rigid-ion Morse (force field) predicts that ordered Sn$_{0.25}$Ge$_{0.75}$O$_2$ (P2/m, monoclinic) has a unit cell volume of 120.0 Å³, a number of atoms in the cell of 12 and a volume per atom of 10.00 Å³.
r2SCAN meta-GGA gives L21 Cu$_2$HfAl a unit-cell volume of 233.8 Å³ and a number of formula units Z of 4.
HSE06 hybrid DFT predicts that Cd$_2$MnNbO$_6$ (C2, monoclinic) (remark: not the ground state) has a conventional cell volume (Z = 2) of 233.1 Å³.
DFT (PBEsol) predicts that Hf$_3$C$_2$N (Immm, orthorhombic) has a conventional cell volume of 143.6 Å³ and a number of formula units Z of 2.
SevenNet-0 (machine-learned potential) gives V$_6$MoRu (P4/mmm, tetragonal) a unit-cell volume (Z = 1) of 109.2 Å³.
DFT (PBEsol) predicts that Pd$_3$Ni$_5$ (Cmmm, orthorhombic) has a cell volume V of 193.3 Å³, a number of atoms in the cell of 16 and a volume per atom of 12.08 Å³.
r2SCAN meta-GGA predicts that Pd7SnAs2Te2 (I4/mmm) has a unit cell volume of 463.9 Å³ and a number of atoms in the cell of 24.
DFT (PBEsol) gives Ga$_2$NSb (P-4m2, tetragonal) a unit cell volume (Z = 1) of 73.50 Å³.
vdW-DF-cx gives TaHf2NbSi4 (Pmmm) a unit cell volume of 131.7 Å³ and a number of formula units Z of 1.
DFT (PBEsol) predicts that Sr3Sc2O5Te (P4/mmm) has a unit cell volume of 186.6 Å³, a number of atoms in the cell of 11 and a volume per atom of 16.97 Å³.
r2SCAN+rVV10 gives Rb2Au3 (Immm) a unit-cell volume of 282.9 Å³ and a number of atoms in the cell of 10.
DFT (PBE) predicts that Hf$_2$RuPd (Fm-3m, cubic) has a cell volume V of 285.0 Å³ and a number of atoms in the cell of 16.
DFT (PBE) gives Hf$_3$CN$_2$ (Fmmm, orthorhombic) a volume of the unit cell of 287.0 Å³ and a number of formula units Z of 4.
WC gives BaAl$_2$Ge$_2$ (I4/mmm, tetragonal) a unit cell volume (Z = 2) of 227.3 Å³.
GFN1-xTB (tight binding) gives SiGe (P3m1, trigonal) a volume of the unit cell of 185.4 Å³, a number of formula units Z of 4 and a volume per atom of 23.18 Å³.
MACE-MPA-0 (machine-learned potential) gives Cs$_2$Rb$_2$Cd$_4$SbAs$_3$ (I4mm, tetragonal) a unit-cell volume of 818.4 Å³, a number of formula units Z of 2 and a volume per atom of 34.10 Å³.